Within DFT-r2SCAN, Ba2CuAgAu6 (C2/m) is found to have a states at Fermi level with spin-orbit coupling of 0.30 per eV per atom.
Within DFT-r2SCAN, orthorhombic Ti3Al2Sn (Cmmm) is found to have a log moment slope with log volume of 7.11 and a hydrostatic bulk modulus of 113 GPa.
Within LAK, monoclinic ordered GeS0.5Te0.5 (Pm) is found to have an onset of strong absorption (10 per μm) of 1.006 eV, a reflectance at 589 nm of 41.22 %, an extinction coefficient at 589 nm of 1.167, a refractive index at 193 nm of 1.295 and an extinction coefficient at 193 nm of 2.279.
Within PBEsol+SOC, orthorhombic MnSn2SbO8 (Cmmm) is found to have a density of states within about 0.4 eV of the Fermi level of 0.142 states/eV per atom, a largest spin moment on one atom of 3.613 μB and a largest orbital moment on one atom, in size of 0.020 μB.